Simulation summary

r²SCAN predicts that CdPd<sub>2</sub>F<sub>6</sub> [P2<sub>1</sub>2<sub>1</sub>2, No. 18] has a unit-cell volume (18 atoms) of 252.5 Å³.
PBEsol predicts that VFeCoSi [F-43m] has a unit-cell volume of 174.3 Å³ and a number of formula units Z of 4.
PBE0 gives BaTm2ZnO5 [Pnma] a unit-cell volume of 478.8 Å³ and a number of atoms in the cell of 36.
PBEsol gives BaRh<sub>2</sub>B<sub>2</sub> [Fddd, No. 70] a unit-cell volume of 623.2 Å³ and a number of formula units Z of 8.
LDA predicts that CdZnSe<sub>2</sub> [P3m1, No. 156] has a unit-cell volume of 98.26 Å³, a number of formula units Z of 1 and a volume per atom of 24.57 Å³.
PBE+D3(BJ) gives HfCl4 [P2/c] a unit-cell volume of 272.8 Å³ and a number of atoms in the cell of 10.
r2SCAN+rVV10 predicts that Pr3GaTe2 [C2/m] has a unit-cell volume (Z = 4) of 758.2 Å³ and a volume per atom of 31.59 Å³.
PET-OMat-S+D3(BJ) (machine-learned potential) gives Sc<sub>2</sub>BiSbTe<sub>6</sub> [Pm, No. 6] a unit-cell volume (Z = 1) of 302.5 Å³.
r²SCAN gives Ca<sub>2</sub>Bi<sub>2</sub>O<sub>7</sub> [C2/m, No. 12] a unit-cell volume (22 atoms) of 383.6 Å³.
PBEsol gives ordered Cd<sub>0.6</sub>Zn<sub>0.4</sub>S<sub>0.2</sub>Se<sub>0.8</sub> [R3m, No. 160] a unit-cell volume (hexagonal axes, 30 atoms) of 751.8 Å³ and a volume per atom of 25.06 Å³.
PET-OMAD-S (machine-learned potential) predicts that LaRhGa<sub>3</sub> [Fmm2, No. 42] has a unit-cell volume of 383.7 Å³ and a number of formula units Z of 4.
GAM predicts that LaYPt<sub>2</sub> [Amm2, No. 38] has a unit-cell volume (Z = 2) of 199.3 Å³ and a volume per atom of 24.91 Å³.
PET-OMat-S+D3(BJ) (machine-learned potential) predicts that InGa<sub>5</sub>Sb<sub>6</sub> [P3m1, No. 156] has a unit-cell volume of 358.3 Å³, a number of atoms in the cell of 12 and a volume per atom of 29.86 Å³.
CHGNet 0.3.0+D3(BJ) (machine-learned potential) gives CsNaF2 [R-3m] a unit-cell volume (hexagonal axes, 12 atoms) of 231.7 Å³.
PBEsol predicts that YCo5 [P6/mmm] has a unit-cell volume of 78.96 Å³ and a number of formula units Z of 1.
r²SCAN predicts that YTiNi<sub>2</sub> [P4/mmm, No. 123] has a unit-cell volume of 64.16 Å³ and a number of formula units Z of 1.
optB88-vdW gives GeTi<sub>3</sub>O<sub>8</sub> [C222, No. 21] a unit-cell volume of 276.0 Å³ and a number of atoms in the cell of 24.
r²SCAN predicts that SrW<sub>2</sub>O<sub>7</sub> [P1, No. 1] has a unit-cell volume (20 atoms) of 285.4 Å³.
HSE06 gives MgHfN<sub>2</sub> [R-3m, No. 166] a unit-cell volume (hexagonal axes) of 132.9 Å³ and a number of atoms in the cell of 12.
PBEsol predicts that HfWO<sub>5</sub> [I4mm, No. 107] has a unit-cell volume of 268.5 Å³ and a number of formula units Z of 2.
GFN1-xTB (tight binding) predicts that Ga<sub>5</sub>NP<sub>4</sub> [I-4, No. 82] has a unit-cell volume (20 atoms) of 407.5 Å³.
r²SCAN gives RbGaO<sub>2</sub> [Pbca, No. 61] a unit-cell volume of 1037 Å³ and a number of formula units Z of 16.
r2SCAN+rVV10 predicts that Na4Th3Te8 [R-3m] has a unit-cell volume (hexagonal axes, Z = 3) of 1553 Å³.
PBEsol predicts that TaNb3Au2 [Imma] has a unit-cell volume of 416.4 Å³, a number of atoms in the cell of 24 and a volume per atom of 17.35 Å³.